Calculations on Zr2PdC (Cmcm, no. 63) with r²SCAN yield an unscreened intraband plasma energy of 2.85 eV, a smallest principal value of unscreened ħω_p of 2.10 eV, a lowest-energy plasmon of 14.42 eV, a solar-weighted absorptance of an optically thick sample of 47 %, a visible light transmission (VLT) through a 10 nm film of 29 % and a spectral extent of optical hyperbolicity of 0.00 eV.

With r²SCAN, we obtain for Er2Ni12P7 (P-6, no. 174) an unscreened intraband plasma energy of 1.92 eV, a smallest principal value of unscreened ħω_p of 1.21 eV, a lowest-energy plasmon of 19.99 eV, a plasmonic quality factor −ε1/ε2 at 633 nm of 0.01, a solar-weighted absorptance of an optically thick sample of 46 % and a visible light transmission (VLT) through a 10 nm film of 33 %.

With r²SCAN, we obtain for Nb6NiAl2 (P-62m) an unscreened intraband plasma energy of 2.89 eV, a smallest principal value of unscreened ħω_p of 2.05 eV, a lowest-energy plasmon of 19.05 eV, a solar-weighted absorptance of an optically thick sample of 40 %, a visible light transmission (VLT) through a 10 nm film of 18 % and a spectral extent of optical hyperbolicity of 0.00 eV.

With r²SCAN, we obtain for LaPd5Au2 (I4/mmm, no. 139) an unscreened intraband plasma energy of 3.66 eV, a smallest principal value of unscreened ħω_p of 3.53 eV, a lowest-energy plasmon of 22.85 eV, a plasmonic quality factor −ε1/ε2 at 633 nm of 0.11, a solar-weighted absorptance of an optically thick sample of 42 % and a visible light transmission (VLT) through a 10 nm film of 23 %.